DFT results

- RbPdH$_{3}$ (P6$_{3}$/mmc): DFT-PBEsol conventional cell volume (Z = 2) 158.7 Å³
- NbMoRh$_{2}$Al$_{4}$ (P-4m2): DFT-r2SCAN unit cell volume (Z = 1) 119.7 Å³, volume per atom 14.96 Å³
- baddeleyite-type NbON: optB86b-vdW cell volume V 128.6 Å³, number of formula units Z 4
- Cu2HgSnTe4 (copper mercury tin telluride) (C2): BEEF-vdW volume of the unit cell (16 atoms) 515.7 Å³, volume per atom 32.23 Å³
- LaFeRhSi$_{2}$ (P4/nmm): DFT-r2SCAN volume of the unit cell 173.7 Å³, number of formula units Z 2
- InGa$_{2}$Al$_{3}$As$_{6}$ (P31m): DFT-r2SCAN cell volume V (Z = 1) 284.0 Å³
- indium β-alumina (InAl$_{11}$O$_{17}$): DFT-r2SCAN unit cell volume (58 atoms) 620.0 Å³
- Te5Se3O16 (Pm): HSE06+D3(BJ) (remark: doubtful: the cell isn't fully relaxed) cell volume 360.1 Å³, number of formula units Z 1